Computed values

Within DFT-r2SCAN, O6SbSn2 (space group No. 136) is found to have a volume of 12.6 Å³ per atom.
Within DFT-r2SCAN, lithium bismuth rhodium oxide (Li4BiRhO6) (space group No. 5) is found to have a nearest neighbours (Li–O) of 2.02 Å, a nearest neighbours (Rh–O) of 2.03 Å and a nearest neighbours (Bi–O) of 2.13 Å.
Li2CeAs2 (space group P-3m1) was studied in DFT-r2SCAN, where its electron mass (in the ab plane) equals 28 m_e and its electron mass (along c) equals 34 m_e.
lutetium telluride (Lu2Te3) (space group No. 166) was studied in r2SCAN+D4, where its formation energy equals -1.49 eV per atom.
Within r2SCAN+rVV10, C16H14CaN2O4 (space group C2/c) is found to have a mean Bader charge (Ca) of 1.65 e, a mean Bader charge (C) of 0.33 e, a mean Bader charge (O) of -1.31 e, a mean Bader charge (N) of -1.32 e and a mean Bader charge (H) of 0.06 e.
W4SiSe7 (space group P-6m2) (close pair) was studied in DFT (LDA) (remark: doubtful: it includes the strain energy of another functional's geometry), where its interaction energy of the pair (negative for attraction) equals -0.619 eV.
Within DFT-r2SCAN, the 119Sn Mössbauer resonance in intermetallic Mg3CuSn (space group No. 51) is found to have an isomer shift against CaSnO3 or SnO2 (Sn) of 2.34 mm/s, a quadrupole splitting (Sn) of -0.71 mm/s, a field gradient Vzz (Sn) of 8.41 ×10²¹ V/m² and a field gradient's asymmetry (Sn) of 0.30.
intermetallic CoRh6Pt2 (space group No. 12) was studied in DFT-r2SCAN, where its field gradient's asymmetry (Co) equals 0.46.